Computed values

Within PBEsol+DMFT, Rh4VNb3 (I4/mmm) is found to have a Sommerfeld coefficient of 21.816 mJ/(mol K²).
Within DFT-r2SCAN, diplatinum silicide (Pt2Si) (Fm-3m) is found to have a lowest zone-centre optic mode frequency (negative when imaginary) of 162.6 cm^-1, a linear CTE α_avg (300 K) of 8.088 10⁻⁶/K, a Grüneisen parameter at 300 K of 2.259, an isobaric heat capacity C_p at T = 300 K of 70.68 J/(mol K) and an entropy S at T = 298.15 K of 98.28 J/(mol K).